Simulation summary

When VCu (space group Pm-3m) is calculated with rev-vdW-DF2, the unit cell volume is 25.44 Å³, the number of formula units Z is 1 and the volume per atom is 12.72 Å³.
When Ba2NiO3F (space group P4/nmm) is calculated with r2SCAN, the unit-cell volume is 213.9 Å³ and the number of formula units Z is 2.